DFT results

Ti5Sn [Cmmm] | HISS | unit cell volume (12 atoms) 211.8 Å³